Computed values

We ran r2SCAN+rVV10 on C13H14O2S2 (P-1) and found that its cell volume V is 602.6 Å³ and its number of atoms in the cell is 62.

When Zr3Rh2IrBi3 (Cc) is calculated with r2SCAN+D4, the unit cell volume is 787.7 Å³ and the number of atoms in the cell is 36.

When BaLa$_4$Si$_3$O$_{13}$ (P-6) is calculated with r²SCAN, the unit cell volume is 608.2 Å³ and the number of formula units Z is 2.

When TlNiBrCl$_2$ (I4/mcm) is calculated with r2SCAN+U+rVV10, the conventional cell volume (20 atoms) is 468.2 Å³.

We ran PET-MAD-S 1.6 (machine-learned potential) on niobium tungsten oxide (NbWO$_5$) (Amm2) and found that its unit cell volume (Z = 2) is 188.5 Å³.

We ran r²SCAN on Ti6C5 (P3112) and found that its unit cell volume is 366.6 Å³, its number of atoms in the cell is 33 and its volume per atom is 11.11 Å³.

When magnesium vanadium iron silicide (Mg$_3$V$_9$FeSi$_5$) (P-62m) is calculated with GGA-PBE, the unit cell volume is 264.6 Å³ and the number of formula units Z is 1.

We ran GGA-PBEsol on hafnium niobium nitride (HfNbN$_2$) (Pmmn) and found that its conventional cell volume (8 atoms) is 86.84 Å³.

When hafnium niobium silicide (HfNbSi) (P3m1) is calculated with GGA-PBE, the unit cell volume (Z = 1) is 57.60 Å³.

We ran r²SCAN on vanadium boride (VB) (Pnma) and found that its unit cell volume (Z = 4) is 71.96 Å³.

We ran EAM (force field) on intermetallic CuAg$_3$ (Pm-3m) and found that its unit cell volume is 63.21 Å³, its number of formula units Z is 1 and its volume per atom is 15.80 Å³.

We ran vdW-DF-cx on intermetallic TiNbGaAl (Pmmm) and found that its unit cell volume (4 atoms) is 63.33 Å³ and its volume per atom is 15.83 Å³.